Ca₈In₂Si (Immm) was studied in r²SCAN, where its magnetic moment per atom equals 0.1 μB per atom.